| compound | symmetry | method | remark | result |
|---|---|---|---|---|
| 3R-copper indium oxide | - | DFT-r2SCAN | - | cell volume (hexagonal axes) 164.0 Å³; number of atoms in the cell 12 |
| PbSn2Se3 | C2/m | DFT-PBEsol | doubtful: it relaxed to a cell whose proportions differ from the given one's by over 8% | unit cell volume 323.7 Å³; number of formula units Z 2 |
| MoRuHg | I4mm | OFR2 | - | unit cell volume 99.15 Å³; number of atoms in the cell 6 |
| La3BiO3 | C2/m | DFT-PBEsol | - | volume of the conventional unit cell (28 atoms) 610.7 Å³ |
| CuInI4 | P2/m | DFT (LDA) | - | volume of the conventional unit cell (Z = 1) 188.4 Å³ |
| Ge4Si | C2/m | PET-OMAD-S (machine-learned potential) | - | unit-cell volume 442.5 Å³; number of formula units Z 4 |
| Y3NiSn5 | P-62m | MACE-MPA-0 (machine-learned potential) | - | cell volume V (Z = 1) 220.7 Å³ |
| cadmium metastannate | C2/m | DFT-PBEsol | - | unit cell volume (20 atoms) 272.3 Å³ |
| SnBiSbTe4 | C2/m | PET-MAD-S 1.6 (machine-learned potential) | - | volume of the conventional unit cell 906.9 Å³; number of formula units Z 4 |
| PbSnTe2 | P4/mmm | DFT-HSE06 | - | unit cell volume (4 atoms) 133.4 Å³; volume per atom 33.35 Å³ |
| MgAlGaO4 | Cmc21 | SOGGA11 | - | cell volume V 254.9 Å³; number of formula units Z 4 |
| C12H8CoN10 | C2/m | r2SCAN+rVV10 | - | unit-cell volume 704.3 Å³; number of atoms in the cell 62; volume per atom 11.36 Å³ |